DFT results

| formula | space group | theory | result |
|---|---|---|---|
| Y2GeSi2 | Immm | r2SCAN+D3(BJ)-ATM | conventional cell volume 204.5 Å³; number of formula units Z 2 |
| B<sub>4</sub>H<sub>4</sub>S<sub>6</sub> | P1, triclinic | r2SCAN+D4 | volume of the conventional unit cell (14 atoms) 248.1 Å³; volume per atom 17.72 Å³ |
| ZrTiO<sub>4</sub> | Pmn2<sub>1</sub>, orthorhombic | MACE-MPA-0 (machine-learned potential) | unit-cell volume (12 atoms) 234.6 Å³ |
| Ba<sub>16</sub>PO<sub>15</sub> | Im-3m, cubic | r2SCAN0 | unit cell volume 1402 Å³; number of atoms in the cell 64 |
| InGa<sub>3</sub>N<sub>4</sub> | Pm, monoclinic | PET-OMAD-S (machine-learned potential) | unit-cell volume 98.88 Å³; number of formula units Z 1 |
| RuN<sub>2</sub> | Pnnm, orthorhombic | r2SCAN+rVV10 | volume of the unit cell 53.82 Å³; number of formula units Z 2 |
| CaAu<sub>2</sub> | Imma, orthorhombic | DFT (PBEsol) | unit-cell volume 261.0 Å³; number of atoms in the cell 12 |
| MnP-type PdGe | Pnma | BLYP | volume of the conventional unit cell 143.0 Å³; number of atoms in the cell 8; volume per atom 17.88 Å³ |
| HgFePuO<sub>6</sub> | P-31c, trigonal | r2SCAN+U | cell volume V (18 atoms) 238.7 Å³ |
| AlSb<sub>2</sub>BiTe<sub>5</sub> | P3m1, trigonal | DFT (LDA) | volume of the conventional unit cell 269.3 Å³; number of atoms in the cell 9 |
| AgAl<sub>6</sub> | I4/mmm, tetragonal | DFT (r2SCAN) | unit cell volume 225.5 Å³; number of atoms in the cell 14 |
| NbO(PO4) | P4/nmm | hybrid DFT (HSE06) | cell volume V 171.5 Å³; number of atoms in the cell 14; volume per atom 12.25 Å³ |
| BaTh2GeNb2O12 | C2/c | DFT (r2SCAN) | volume of the unit cell (Z = 4) 995.0 Å³; volume per atom 13.82 Å³ |
| Pb<sub>2</sub>C | Imma, orthorhombic | DFT (PBEsol) | unit cell volume 287.5 Å³; number of atoms in the cell 12; volume per atom 23.96 Å³ |
| La<sub>4</sub>RuSi<sub>5</sub>O<sub>18</sub> | P1, triclinic | DFT (r2SCAN) | unit cell volume (Z = 1) 396.5 Å³; volume per atom 14.16 Å³ |
| Pt2Ge | I4/mmm | DFT (LDA) | unit cell volume 96.41 Å³; number of atoms in the cell 6 |
| Ba<sub>2</sub>AuZn | R3m, rhombohedral | r2SCAN+rVV10 | cell volume (hexagonal axes, Z = 3) 465.8 Å³ |
| TaMo | Fd-3m | rev-vdW-DF2 | unit-cell volume (16 atoms) 267.4 Å³; volume per atom 16.71 Å³ |
| Ba<sub>2</sub>NiH<sub>4</sub> | Pnma, orthorhombic | r2SCAN+rVV10 | unit cell volume 430.4 Å³; number of atoms in the cell 28 |
| Y3O4I | P4/mmm | DFT (r2SCAN) | cell volume (8 atoms) 144.2 Å³ |
| AgAuSn | I4/mmm | DFT (r2SCAN) | cell volume 243.4 Å³; number of atoms in the cell 12 |
| CaMg14Ti | P-6m2 | DFT (r2SCAN) | unit cell volume (16 atoms) 373.1 Å³ |
| Sc<sub>5</sub>SiSeS<sub>3</sub> | Cm, monoclinic | hybrid DFT (HSE06) | cell volume (Z = 2) 372.8 Å³; volume per atom 18.64 Å³ |
| HgGaAlTe<sub>4</sub> | I-4, tetragonal | PET-OMAD-S (machine-learned potential) | cell volume V 440.8 Å³; number of atoms in the cell 14 |